First-principles data

Sc2GeP (I41/amd) was studied in r2SCAN, where its compression modulus equals 88 GPa.
triclinic C$_{7}$H$_{14}$N$_{4}$O$_{3}$ (#2) was studied in r2SCAN+rVV10, where its nearest-neighbour H–O distance equals 0.97 Å, its nearest-neighbour H–N distance equals 1.01 Å, its nearest-neighbour C–H distance equals 1.08 Å, its nearest-neighbour C–O distance equals 1.25 Å and its nearest-neighbour C–N distance equals 1.33 Å.
FeB-type TiSi (Pnma) was studied in r2SCAN, where its calculated bandgap energy equals 0.0 eV. Experimentally, it has a band gap of 0 eV (metallic, no gap).
Within r2SCAN, orthorhombic Ca$_{5}$Ga$_{6}$O$_{14}$ (calcium gallium oxide) (#36) is found to have a Ga 4s PDOS per atom integrated over occupied states of 0.5, a Ga 4s-band center vs. VBM (occupied states) of -5.02 eV, a Ga 4p PDOS per atom integrated over occupied states of 0.8, a Ga 4p-band center vs. VBM (occupied states) of -2.83 eV, an O 2p PDOS per atom integrated over occupied states of 5.1 and an O 2p-band center vs. VBM (occupied states) of -1.64 eV.